1. Ta$_3$VB$_8$ in P6/mmm: r2SCAN absorptive part of the interband relative permittivity at 0.5 eV 115, absorptive part of the interband relative permittivity at 0.75 eV 55, absorptive part of the interband relative permittivity at 1 eV 38, absorptive part of the interband relative permittivity at 1.25 eV 30, absorptive part of the interband relative permittivity at 1.5 eV 23, absorptive part of the interband relative permittivity at 2 eV 17
2. Mg$_5$CuZn in P4/mmm: r2SCAN absorptive part of the interband relative permittivity at 3 eV 5.9, absorptive part of the interband relative permittivity at 5 eV 1.4